Computed values

compound & space group & theory & remark & magnetic moment per formula unit [μB] \\
\hline
CuCr2IO6 & R3 & HISS & another spin order may be lower & 6.0 \\